Calculated properties

Compound	Space group	System	Method	Remark	Elastic Debye temperature [K]
AgCu2Te4V	P-42m	-	PET-OMAD-S (machine-learned potential)	-	155.6
TaZr	P4/nmm	-	HSE	-	272.6
AgPb2S4Y	P2/m	-	LDA	-	246.3
NbMoW6	Pmmn	2 + 2 superlattice	GGA-PBEsol	-	385.7
Ag5Pt3	P4/mmm	-	r²SCAN	-	226.8
CuTi2W	P4/mmm	-	GGA-PBEsol	-	338.8
Ge2NP3	P21	-	PET-OMAD-S (machine-learned potential)	-	398.6
Co2RhTi	P4/mmm	-	r²SCAN	-	537.3
As4Ru	C2221	-	GGA-PBEsol	-	403.6
Ni2PtTi	P4/mmm	-	r²SCAN	-	445.0
Li2MnSnSe4	I-4	-	GGA-PBEsol	-	189.2
C3Ga2ScZr6	C2/m	-	GGA-PBEsol	-	332.9
AuGaTe2	P1	-	r²SCAN	doubtful: it relaxed to a cell whose proportions differ from the given one's by over 8%	118.4
Ca2Al2S5	Ima2	-	GGA-PBEsol	-	396.8
Cd3Mg3S2Se4	P3m1	-	GGA-PBEsol	-	216.2
BaSrCa2Ag2	Amm2	1 + 1 superlattice	MACE-MPA-0 (machine-learned potential)	-	164.0
ILaNa2O6	R-3	-	GGA-PBEsol	-	437.9
Cu5W	Cmmm	-	GGA-PBEsol	-	326.8
Hf2MoPt	P4/mmm	-	HSE	-	263.0
Fe2MnRu	I4/mmm	-	GGA-PBEsol	-	602.3
FrCs2Ag3Sb2	R-3m	-	GGA-PBEsol	-	111.7
HLaSTe	Pm	-	MACE-MPA-0 (machine-learned potential)	-	187.8
RbAu3Te2	P-3m1	-	WC	doubtful: it relaxed to a cell whose proportions differ from the given one's by over 8%	116.5
AgBaNaSe2	Cmme	-	HSE12+SOC	-	184.6